formula; space group; case; theory; result
BiCoLa3; #140; -; r2SCAN+rVV10; "imaginary part of the interband dielectric function at 3 eV 16; imaginary part of the interband dielectric function at 5 eV 8.3"
AlGaSc; #62; -; r²SCAN; "average Bader charge of Sc 1.44 e; average Bader charge of Ga -2.24 e; average Bader charge of Al 0.80 e"
AlNa2H5; #123; under biaxial strain of +2.4% in the (110) plane; AM05; electron band mass 0.43 m_e
Zn2MgBa6; #71; -; r²SCAN; E_form -0.09 eV atom⁻¹
Sr2SeS; R-3m; -; r2SCAN+rVV10; "average Bader volume of Sr 19.2 Å³; average Bader volume of Se 40.2 Å³; average Bader volume of S 36.5 Å³"
Pb5Ba3; #63; -; r²SCAN; "optical absorption per unit volume of a small spherical particle in water between 400 and 700 nm 16 μm²/μm³; optical absorption per unit volume of a small spherical particle in water between 700 and 1350 nm 4.5 μm²/μm³"
RbK3Na2Sb2; P3m1; -; LC-ωPBE; min. optical phonon freq. at Γ (imag. as negative) 40.74 cm-1
Al4Pd3Sr2Si; #115; -; r²SCAN; "unscreened Drude ħω_p 4.51 eV; unscreened plasma energy (minimum over polarisation directions) 2.02 eV; lowest plasmon energy 12.91 eV; plasmonic quality factor −ε_1/ε_2 at 633 nm 0.58; solar absorptivity of the opaque material 33 %; visible transmittance T_vis at a film thickness of 10 nm 29 %"
gallium trifluoride; #63; -; r²SCAN; "centroid of the Ga-projected phonon DOS 263 cm-1; centroid of the F-projected phonon DOS 330 cm-1"
Cs2CrF6; Fm-3m; -; HSE; maximum absolute site-projected moment within Cr spheres 1.64 Bohr magnetons
Ga4PtRh3La2; #115; -; r²SCAN; "plasma frequency ω_p 4.03 eV; root mean square (RMS) electron velocity on the Fermi surface 4.89 ×10⁵ m/s; ρ_0λ product 15.4 ×10⁻¹⁶ Ω m²; plasma frequency along the direction where it is lowest 3.08 eV; maximum Drude plasma frequency 4.43 eV; ρλ along the most favorable axis 12.5 ×10⁻¹⁶ Ω m²"
CdF2·2H2O; #12; -; r2SCAN+rVV10; "formation energy relative to the convex hull 19 meV/atom; cohesive energy E_c 3.55 eV atom⁻¹; calculated density 3.61 g cm⁻³"